DFT results

layered double perovskite CdCs4Sb2Cl12; r²SCAN+rVV10; ΔEf -1.76 eV per atom
rhombohedral Sn3Li3S8 [R-3m]; r²SCAN+rVV10; ΔEf -0.77 eV per atom
trigonal SrNa2S2 [P-3m1]; SOGGA; ΔEf -1.44 eV per atom
Ba3Au4Si4 [C2/m]; r2SCAN meta-GGA; ΔEf -0.58 eV per atom